Within r2SCAN, BaCu2Zn3 in Cmcm, orthorhombic is found to have a Cu quadrupolar coupling magnitude of 13.1 MHz and a frequency of the uppermost Cu NQR line of 6.75 MHz.

Within r2SCAN, Cu8AuSe6 in R-3 is found to have a reflectance at a wavelength of 450 nm of 38 %, a reflectance at a wavelength of 550 nm of 32 %, a reflectance at a wavelength of 633 nm of 33 % and a reflectance at a wavelength of 650 nm of 33 %.

Pb2Sn2SSe3 in Pmm2, orthorhombic (uniaxial strain ∥ [010]: +1.5%) was studied in BEEF-vdW, where its softest optical mode frequency at q = 0 (negative if unstable) equals -98.88 cm-1.

Within r2SCAN+rVV10, RbSH in P21/m, monoclinic is found to have a bulk modulus K of 15 GPa.

Within r2SCAN, MnCuAuZn in F-43m, cubic is found to have an unscreened Drude plasma energy of 7.49 eV, a lowest volume plasmon energy E_p of 12.50 eV, a negative of the ratio of the real to the imaginary part of the permittivity at 633 nm of 1.5, a total solar absorptance of an opaque surface of 31 %, a light transmittance τ_v of a 10 nm layer of 52 % and an average interband ε₂ between 800 and 2500 nm of 11.

V4W5Mo2 in C2/m, monoclinic was studied in r2SCAN, where its rigidity modulus equals 100 GPa, its Young's modulus E equals 268 GPa, its ν equals 0.33, its mass per unit volume equals 13.3 g/cm^3, its inverse volume compressibility equals 267 GPa and its elastic anisotropy (universal index) equals 0.32.

MoRu3 in P63/mmc, hexagonal was studied in r2SCAN, where its total magnetic moment per atom equals 0.00 μB/atom.

Within r2SCAN+rVV10, KLaSiSe4 in P21 is found to have a bulk-to-shear modulus ratio of 1.74, a longitudinal sound velocity of 3.10 km s⁻¹, a transverse sound velocity of 1.77 km s⁻¹, an average sound speed v_avg of 1.97 km s⁻¹, a Debye temp. of 191 K and a lower limit of lattice thermal conductivity of 0.39 W/(m K).

Within optPBE-vdW, In5Ga3Bi8 in C2/m (remark: doubtful) is found to have a DOS within ~0.4 eV of E_F of 0.620 states/eV per atom.

Within r2SCAN, NaCm(SeO4)2 in P-1, triclinic is found to have an electric field gradient V_zz at Na of 1.06 ×10²¹ V/m², an asymmetry parameter η of the Na EFG tensor of 0.29, a Na quadrupolar coupling magnitude of 2.68 MHz and a frequency of the uppermost Na NQR line of 1.36 MHz.

Within HSE06, the V_{Hf}–Si_{Hf} pair in HfZrO4 in Pc, monoclinic (ordered alloy phase) (remark: Si_Hf–v_Hf(-4) may not be converged; shallow levels aren't counted) is found to have a lowest stable charge state q_min of -4 e.

Interstitial W in ceria (CeO2) in Fm-3m was studied in r2SCAN with HSE06 band edges (remark: further charges may be stable), where its number of unpaired electrons per defect of charge +6 equals 0.00, its number of unpaired electrons per defect of charge +4 equals 2, its number of unpaired electrons per defect of charge +3 equals 1 and its number of unpaired electrons per defect of charge +2 equals 0.00.

Within PBEsol, Sc2PbSnO6 in R3, rhombohedral (+3% isotropic strain within the (0001) plane) is found to have a cell volume per atom of 13.3 Å³/atom.

BaMg2P2 in P-3m1, trigonal was studied in HSE06, where its calculated band gap equals 1.79 eV.

Within r2SCAN, TbIr4B4 in P42/n is found to have a cell volume per atom of 12.7 Å³/atom.

Within r2SCAN+rVV10, Li2BiSbTe4 in P2/m, monoclinic is found to have an E_above_hull of 16 meV per atom, an energy of cohesion of 2.88 eV/atom, a mass per unit volume of 6.19 g/cm^3 and a formation energy per atom including spin-orbit coupling of -0.516 eV/atom.